Simulation summary

With HSE06 hybrid DFT, we obtain for Ta incorporated on the Zr sublattice complexed with La incorporated on the Zr sublattice in monoclinic zirconium(IV) oxide [P2<sub>1</sub>/c] (remark: the host may rearrange around La_Zr–Ta_Zr(+2)) a magnetic moment (q = +2) of 2 Bohr magnetons.
Calculations on Al2 Ga1 In3 N5 P1 [Cm] with PET-MAD-S 1.6 (machine-learned potential) yield a lowest q = 0 optical phonon frequency ν<sub>opt</sub> (minus sign if imaginary) of 64.11 cm⁻¹.
With r2SCAN+rVV10, we obtain for In4 Sn1 [R-3m] a net spin moment of 0.0 μB per atom.
With PBEsol+DMFT at 600 K with a fixed double counting, paramagnetic, we obtain for NiPd5In2 [P4/mmm] (double counting: fixed, kelvin: 600) a DMFT bandgap E<sub>g</sub> in the PM phase of 0.0 eV, a maximum persistent local magnetic moment along one axis in the paramagnetic state (DMFT) of 0.60 Bohr magnetons and a largest unscreened (instantaneous) local moment along one axis within DMFT of 1.05 Bohr magnetons.